Simulation summary

compound, symmetry, case, theory, result, observed
3R-NbSe2, -, -1% biaxial strain in the (0001) plane, PBEsol+DMFT, Sommerfeld constant 7.683 mJ/(mol K²), "unstrained NbSe2 (2H, P63/mmc): Sommerfeld coefficient = 18.51 mJ/(mol K²)"
Zr3MoRh2, P4/mmm, -, PBEsol+DMFT, Sommerfeld constant 9.624 mJ/(mol K²), -
orthorhombic Ca3Pd3Zn2, "Cmcm, #63", -, DFT (r2SCAN), hull distance 36 meV/atom; cohesive energy per atom 3.33 eV/atom; DOS at the Fermi level 0.36 per eV per atom; band-structure Sommerfeld coefficient γ_band 6.88 mJ/(mol K²); ρ 5.62 g/cm3, -
tetragonal CrRh2Zn, "P4/mmm, #123", -, DFT (r2SCAN), hull distance 12 meV/atom; cohesive energy per atom 4.27 eV/atom; DOS at the Fermi level 0.58 per eV per atom; band-structure Sommerfeld coefficient γ_band 5.48 mJ/(mol K²); ρ 9.98 g/cm3, -